Q: What does r2SCAN give for La2RuAuC (P4/mmm)?
A: The absorption of a small sphere in water (400 to 700 nm) is 25 μm²/μm³ and the absorption of a small sphere in water (700 to 1350 nm) is 4.9 μm²/μm³.

Q: What does r2SCAN+rVV10 give for Ac2SiCl2 (P-3m1)?
A: The distance to the next valence band is 0.00 eV.